Computed values

| Compound | Space group | Method | Remark | Lattice thermal conductivity along the a axis at 300 K from the Boltzmann transport equation with r2SCAN+U [W m⁻¹ K⁻¹] | Lattice contribution to the thermal conductivity along b at 300 K (Peierls–Boltzmann equation, r2SCAN with a Hubbard U correction) [W m⁻¹ K⁻¹] | Phonon thermal conductivity in the c direction at 300 K from the BTE with r2SCAN+U force constants [W m⁻¹ K⁻¹] | r2SCAN+U Boltzmann-transport lattice thermal conductivity κl along the highest-κ direction at 300 K [W m⁻¹ K⁻¹] | Average κL at 300 K without isotope scattering (r2SCAN+U, phonon BTE) [W m⁻¹ K⁻¹] |
|---|---|---|---|---|---|---|---|---|
| Ni3O4 | Cmmm | r2SCAN+U | without scattering by spins | 17.40 | 18.24 | 35.57 | 35.57 | 24.69 |
| cubic Cr₄Cu₃YO₁₂ | Im3̄, no. 204 | r2SCAN+U | without scattering by electrons or spins | 7.69 | 7.69 | 7.69 | 7.69 | 7.77 |
| monoclinic Ni₄VO₈PF₂ | Cc, no. 9 | r2SCAN+U | without scattering by spins | 4.31 | 4.60 | 4.34 | 4.99 | 4.57 |